Computed values

α-quartz silica [P3₁21, #152]
functional: MACE-MPA-0+D3(BJ) (machine-learned potential)
cell volume V: 113.8 Å³
number of atoms in the cell: 9

TlAsTe₂ [Cc, #9]
functional: DFT-r2SCAN
cell volume V (16 atoms): 564.8 Å³

MnRu₂In₃ [P4/mmm, #123]
functional: DFT-r2SCAN
unit-cell volume: 101.2 Å³
number of formula units Z: 1
volume per atom: 16.87 Å³

Ge5C [P21]
functional: HISS
remark: doubtful: it relaxed to a cell whose proportions differ from the given one's by over 8%
volume of the unit cell: 202.1 Å³
number of formula units Z: 2

CaAcInBr₆ [P3̄1c, #163]
functional: r2SCAN+rVV10
cell volume V: 684.9 Å³
number of atoms in the cell: 18

Na₂PtAs₂ [Cmcm, #63]
functional: DFT-PBE
unit-cell volume: 458.8 Å³
number of atoms in the cell: 20

VFeCoGe [F-43m]
functional: PET-OMat-S (machine-learned potential)
volume of the unit cell (Z = 4): 190.1 Å³

Hf₄Zr₃N [Pm, #6]
functional: DFT-r2SCAN
cell volume V: 965.8 Å³
number of atoms in the cell: 48

CsCaRu₄As₄ [P4/mmm, #123]
functional: r2SCAN+rVV10
unit cell volume (Z = 1): 209.0 Å³
volume per atom: 20.90 Å³

In3AlAs2P2 [P3m1]
functional: DFT-PBEsol
volume of the conventional unit cell: 203.1 Å³
number of formula units Z: 1

ThTi₂N₄ [P2/c, #13]
functional: DFT-r2SCAN
cell volume: 186.2 Å³
number of formula units Z: 2

pyrite-type silicon diphosphide
functional: DFT-r2SCAN
cell volume V: 187.7 Å³
number of formula units Z: 4
volume per atom: 15.64 Å³

CsKAg₂O₂ [Immm, #71]
functional: DFT-PBEsol
unit cell volume: 581.2 Å³
number of formula units Z: 4

YPSe₄ [P1̄, #2]
functional: rVV10
unit-cell volume (12 atoms): 327.8 Å³

fluorosilane [Cmc2₁, #36]
functional: optB86b-vdW
cell volume V (Z = 4): 268.0 Å³
volume per atom: 13.40 Å³

Ba3Cr2S6 [R-3c]
functional: DFT-r2SCAN
volume of the conventional unit cell (hexagonal axes, Z = 6): 1573 Å³
volume per atom: 23.84 Å³

Ni₂WAl [P1̄, #2]
functional: DFT-r2SCAN
unit cell volume (80 atoms): 1003 Å³

B2 IrAl [Pm3̄m, #221]
functional: HSE06+D3
cell volume: 25.60 Å³
number of atoms in the cell: 2
volume per atom: 12.80 Å³

Sn2Ge3SSe4 [Cm]
functional: DFT (LDA)
cell volume: 463.6 Å³
number of formula units Z: 2

PHF₂ [P2₁2₁2₁, #19]
functional: PET-OMat-S+D3(BJ) (machine-learned potential)
unit-cell volume: 206.0 Å³
number of atoms in the cell: 16

α-CdSO4 [Pmn21]
functional: DFT-r2SCAN
volume of the unit cell (12 atoms): 146.9 Å³

Ag₅Sn [R32, #155]
functional: DFT-PBEsol
volume of the conventional unit cell (hexagonal axes, 18 atoms): 316.5 Å³

Ru2VGe [Fm-3m]
functional: SCAN
cell volume: 212.0 Å³
number of atoms in the cell: 16

magnesium indium sulfide [C2/m, #12]
functional: r2SCAN+rVV10
volume of the conventional unit cell: 296.7 Å³
number of atoms in the cell: 14